First-principles data

We ran r2SCANh on Fe₂BP₃O₁₂ (P6₃/m, No. 176) and found that its unit-cell volume (Z = 2) is 413.3 Å³.

When ZrBi (Cmcm, No. 63) is calculated with r2SCAN+rVV10, the unit-cell volume (Z = 12) is 600.7 Å³.

When BiMg₂O₄ (Fd3̄m, No. 227) is calculated with r2SCAN, the unit-cell volume (56 atoms) is 689.9 Å³ and the volume per atom is 12.32 Å³.

When AlMnPd₆ (P4/mmm, No. 123) is calculated with PBEsol, the unit-cell volume is 114.0 Å³ and the number of formula units Z is 1.

When Mg₄Se₃S (P6₃mc, No. 186) is calculated with PBEsol, the unit-cell volume is 402.9 Å³ and the number of formula units Z is 2.

We ran PBE+U on Na₃LiCr₂O₆ (C2/m, No. 12) and found that its unit-cell volume is 249.1 Å³ and its number of atoms in the cell is 24.

We ran r2SCAN on CsLiCdSe2 (I-4m2) and found that its unit-cell volume is 288.3 Å³ and its number of atoms in the cell is 10.

We ran PET-OMAD-S (machine-learned potential) on silver (Ag) (R3̄m, No. 166) and found that its unit-cell volume (hexagonal axes, 9 atoms) is 149.6 Å³.

When In₃As₂N (I4̄m2, No. 119) is calculated with PET-OMAD-S (machine-learned potential), the unit-cell volume is 280.0 Å³, the number of formula units Z is 2 and the volume per atom is 23.33 Å³.

We ran SCAN on Li₆CSe (P6̄m2, No. 187) and found that its unit-cell volume is 105.8 Å³, its number of atoms in the cell is 8 and its volume per atom is 13.23 Å³.

We ran r2SCAN on Pd4Cd4Ag (Imm2) and found that its unit-cell volume (Z = 2) is 309.5 Å³ and its volume per atom is 17.19 Å³.

We ran GFN1-xTB (tight binding) on CSi₉ (Imm2, No. 44) and found that its unit-cell volume is 388.0 Å³ and its number of atoms in the cell is 20.

We ran r2SCAN on Dy5Si2BO13 (Pm) and found that its unit-cell volume is 492.2 Å³, its number of atoms in the cell is 42 and its volume per atom is 11.72 Å³.

When MgHg2Zn3Se6 (Cm) is calculated with PBEsol, the unit-cell volume (24 atoms) is 599.8 Å³ and the volume per atom is 24.99 Å³.

When TiSiC₂ (P4̄m2, No. 115) is calculated with PET-MAD-S 1.6 (machine-learned potential), the unit-cell volume is 46.72 Å³, the number of atoms in the cell is 4 and the volume per atom is 11.68 Å³.

When K₂TaNbO₆ (Fm3̄m, No. 225) is calculated with PBEsol, the unit-cell volume is 506.1 Å³, the number of formula units Z is 4 and the volume per atom is 12.65 Å³.

We ran SOGGA11 on ScSbSe (I4/mmm, No. 139) and found that its unit-cell volume is 279.1 Å³, its number of atoms in the cell is 12 and its volume per atom is 23.26 Å³.

We ran HSE06 on ZrTiN₂ (C2/m, No. 12) and found that its unit-cell volume is 84.73 Å³ and its number of atoms in the cell is 8.

We ran SevenNet-0 (machine-learned potential) on MgCu2SnTe3Se (Cm) and found that its unit-cell volume (Z = 2) is 468.8 Å³.

We ran r2SCAN+D3(BJ) on W₂S₃Se (P3m1, No. 156) and found that its unit-cell volume is 111.4 Å³, its number of formula units Z is 1 and its volume per atom is 18.57 Å³.

When MgYScCo2 (I-4m2) is calculated with HISS, the unit-cell volume (Z = 2) is 181.4 Å³.

We ran r2SCAN+rVV10 on Hf₄TaNb₃O₁₈ (P1, No. 1) and found that its unit-cell volume is 264.9 Å³ and its number of atoms in the cell is 26.

We ran r2SCAN on 5H-CaAlSi (P-6m2) and found that its unit-cell volume is 333.2 Å³, its number of atoms in the cell is 15 and its volume per atom is 22.21 Å³.

We ran HSE06 on BaNiSn3 (I4mm) and found that its unit-cell volume (Z = 2) is 253.8 Å³.